Formula	Symmetry	Theory	Debye temperature ΘD from the average sound velocity [K]
HfSiS4	No. 141	GGA-PBEsol	384.6
Sc4AgAl3	Pmmm	GGA-PBEsol	391.9
barium metatantalate (BaTa2O6)	No. 162	GGA-PBEsol	310.4